formula & symmetry & functional & result \\
\hline
ZrRhZn & P-62m & r2SCAN & hull distance 60 meV per atom; cohesion energy 4.88 eV/atom; DOS(EF) 0.68 per eV per atom; bare Sommerfeld coefficient 4.83 mJ/(mol K²); density 8.60 g/cm3 \\
CaCoRuSi2 & I-4m2 & r2SCAN & hull distance 12 meV per atom; cohesion energy 5.14 eV/atom; DOS(EF) 0.55 per eV per atom; bare Sommerfeld coefficient 6.45 mJ/(mol K²); density 5.35 g/cm3 \\
Rh7Ca4As6 & Im-3m & r2SCAN & hull distance 9 meV per atom; cohesion energy 4.66 eV/atom; DOS(EF) 0.38 per eV per atom; bare Sommerfeld coefficient 15.1 mJ/(mol K²); density 7.61 g/cm3 \\
CoMnNbHf & F-43m & r2SCAN & hull distance 124 meV per atom; cohesion energy 5.30 eV/atom; DOS(EF) 0.46 per eV per atom; bare Sommerfeld coefficient 4.36 mJ/(mol K²); density 10.69 g/cm3; formation energy with SOC -0.117 eV/atom \\